Formula; Symmetry; System; Method; Remark; Result; experiment
C6H7Br2NO; P2_1/c; -; r²SCAN+rVV10; -; "quadrupole coupling size (N) 3.65 MHz; highest NQR line (N) 2.86 MHz"; -
β-caesium sulphate; -; -; revPBE+D3; -; formation energy -1.89 eV/atom; formation enthalpy = -1443 kJ/mol (orthorhombic)
1L-CaFI/1L-GeSe; -; -; HSE06 with r²SCAN's spin-orbit shift; -; "computed lower sheet's gap 1.82 eV; computed upper sheet's gap 5.25 eV"; -
V-Fe-Ir compound VFe4Ir; F-43m; -; r²SCAN with spin–orbit coupling; -; "orbital moments (spins along a, V) -0.091 μB; orbital moments (spins along a, Fe) 0.091 μB; orbital moments (spins along a, Ir) 0.126 μB"; -
lithium promethium yttrium sulfide Li3PmY2S6; C2/m; -; DFT (r2SCAN); -; "nearest neighbours (Li–S) 2.68 Å; nearest neighbours (Y–S) 2.74 Å; nearest neighbours (Pm–S) 2.80 Å"; -
rhombohedral cadmium titanium oxide; -; calculated at 300 K; DFT (r2SCAN); -; "lattice thermal conductivity (a) 6.4 W/(m K); lattice thermal conductivity (b) 6.4 W/(m K); lattice thermal conductivity (c) 5.6 W/(m K)"; -
Ag-Al compound AgAl5; Pmmm; -; DFT (r2SCAN); -; volume 16.2 Å³/atom; -
rubidium guanidinate; Pnma; holes; r²SCAN with spin–orbit coupling; -; "highest power factor over relaxation time (300 K) 8.0 ×10¹⁰ W/(m K² s); highest power factor over relaxation time (600 K) 18 ×10¹⁰ W/(m K² s); highest power factor over relaxation time (900 K) 22 ×10¹⁰ W/(m K² s)"; -
Cs2GeP2; Ibam; -; DFT (LDA); -; formation energy -0.45 eV/atom; -
Ni-Cu compound NiCu3; P4/mmm; -; DFT (r2SCAN); -; "permittivity at 633 nm (ε1) -12; permittivity at 633 nm (ε2) 17"; -
zirconium titanium sulfide Zr2TiS6; C2/m; -; r²SCAN+rVV10 shifted to the HSE06 gap; -; "refractive index at long wavelengths 3.07; electronic permittivity 9.45; refractive index at 589 nm 4.03; birefringence at long wavelengths 0.502; birefringence at 589 nm 0.797; onset of direct absorption at 1 per μm 1.64 eV"; -
La-Mg-Pd compound La2MgPd5; I4mm; -; DFT (r2SCAN); -; "unscreened plasma energy of free electrons 3.05 eV; least unscreened plasma energy over polarisations 2.85 eV; lowest plasmon 10.78 eV; plasmonic quality −ε1/ε2 at 633 nm 0.05; sunlight absorbed by an opaque piece 46 %; daylight through a 10 nm film 33 %"; -
Na4GaI5; C2/m; -; DFT (r2SCAN); -; "lattice constant a 15.26 Å; lattice constant b 4.590 Å; lattice constant c 11.27 Å; density 3.851 g/cm³; mean distance to the nearest neighbour 3.238 Å; β of the conventional cell 119.5 °"; -
sodium protactinium selenide Na3PaSe4; Cmmm; -; r²SCAN+rVV10; -; "hole mass (along b) 2.4 m_e; hole mass (along a) 2.8 m_e; hole mass (along c) 3.1 m_e"; -
Ba5Ta4O15; P-3m1; Mo on Ta's site, site 2c at 0 0 0.31; r²SCAN with HSE06 band edges; -; "unpaired electrons (charge +1) 0.00; unpaired electrons (charge 0) 1; unpaired electrons (charge -1) 2"; -
Fddd TiSi2(111) on R-3c InF3(01-12); -; -; r²SCAN+rVV10; this method failed a lab check: work of separation; work of separation 0.535 J/m²; -
NiZnGe; Pmmm; -; DFT (LDA); -; computed band gap 0.00 eV; -
barium neodymium beryllium oxide BaNd2BeO5; P2_1/c; -; hybrid DFT (HSE06); 4f levels left out; computed least direct gap 5.41 eV; -
zircon scandium orthovanadate; -; at 6 GPa; DFT (LDA); -; static dielectric constant 14.7; -
strontium rhodium oxide Sr4Rh3O10; I4/mmm; -; hybrid DFT (HSE06); -; "sizes of the largest moments within atomic spheres (Rh) 0.68 μB; sizes of the largest moments within atomic spheres (O) 0.18 μB"; -
barium zinc arsenide BaZn2As2; P-3m1; -; DFT (r2SCAN); -; formation energy -0.80 eV/atom; -
barium copper iron fluoride Ba2Cu2FeF12; P-1; -; PBEsol+U; without LO-TO splitting; highest zone-center phonon 658 cm-1; -
TiTaMn2; P4/mmm; -; DFT (r2SCAN); -; "resistivity times mean free path along worst axis 10.1 ×10⁻¹⁶ Ω m²; spin polarisation of current -22 %"; -
copper magnesium tin telluride Cu2MgSnTe4; I-4; point defect Sn_Mg; r²SCAN+rVV10 with HSE06 band edges; further charges may be stable; "unpaired electrons (charge +2) 0.00; unpaired electrons (charge +1) 1; unpaired electrons (charge 0) 0.00"; -
Ca2PtSi3; P6/mmm; -; DFT (r2SCAN); -; "reflectance (450 nm) 42 %; reflectance (550 nm) 39 %; reflectance (633 nm) 35 %; reflectance (650 nm) 35 %"; -
thallium scandium chromium telluride Tl3Sc2CrTe6; C2/m; -; r²SCAN+rVV10; -; "nearest neighbours (Cr–Te) 2.80 Å; nearest neighbours (Sc–Te) 2.93 Å; nearest neighbours (Tl–Te) 3.38 Å"; -
rubidium potassium protactinium bromide RbKPaBr6; P-31c; -; r²SCAN+rVV10; -; "sizes of spin moments (with spin-orbit coupling, Pa) 0.90 μB; net spin moment (with spin-orbit coupling) 0.94 μB per formula unit"; -
zinc pyroarsenate; C2/c; -; DFT (r2SCAN); without LO-TO splitting; highest zone-center phonon 954 cm-1; -
ScCoC2; Amm2; -; WC; -; volume 10.3 Å³/atom; -
Cu3SbSe4; P-43m; calculated at 300 K; DFT (r2SCAN); -; "frequency below which heat is carried (50%) 33 cm-1; frequency below which heat is carried (90%) 87 cm-1"; -
calcium ruthenium rhodium carbide CaRuRhC2; I-4m2; -; DFT (PBEsol); -; formation energy 0.08 eV/atom; -
Cs2CaMnBr6; P-3m1; -; DFT (LDA); -; largest spin moment on one atom 4.587 μB; -